DFT results

r2SCAN+rVV10 predicts that P2TeO6F2 (P-3) has a first-order pressure coefficient of the electronic gap of 31.6 meV/GPa, a theoretical volume deformation potential of the band gap aV of -0.77 eV, a theoretical V(∂Eg^dir/∂V) of -0.77 eV and a bulk modulus under hydrostatic loading of 24.2 GPa.
DFT-r2SCAN gives Ta4AlB (P4/mcc) an interband contribution to ε2 at 0.5 eV of 32, an interband contribution to ε2 at 0.75 eV of 29, an interband contribution to ε2 at 1 eV of 25, an interband contribution to ε2 at 1.25 eV of 28, an interband contribution to ε2 at 1.5 eV of 29 and an interband contribution to ε2 at 2 eV of 27.
r2SCAN+U predicts that NaNiGaF6 (P42nm) has an E above hull of 14 meV per atom and a density ρ of 4.20 g/cm³.
DFT-r2SCAN gives Mg2Pd2Pt3 (C2/m) a real dielectric function ε1(633 nm) of -8.4 and an ε2 at 633 nm of 24.
r2SCAN+rVV10 gives Sr3Ag4Sb4 (Immm) a mean imaginary dielectric constant ε₂ due to interband transitions at wavelengths of 800 to 2500 nm of 5.9.
r2SCAN+rVV10 with HSE06 band edges gives Li on Zn's site in Zn3BeTe4 (I-42m) (site 2a at 0 0 0) a (0/-1) CTL above the VBM of 0.07 eV and a (0/-1) CTL below the CBM of 2.72 eV.
DFT-r2SCAN gives Mg3B7O13F (R3c) (remark: signs depend on the cell's orientation) a Pockels coefficient r33 of 1.19 pm/V, a Pockels coefficient r51 of -0.15 pm/V, a Pockels coefficient r22 of 0.10 pm/V and a Pockels coefficient r13 of 0.04 pm/V.
r2SCAN+rVV10 predicts that Rb2HgTeSe (P21/m) has an E above hull of 33 meV per atom, a cohesive energy Ec of 2.44 eV/atom, a density ρ of 4.84 g/cm³ and a SOC-corrected formation energy of -0.929 eV/atom.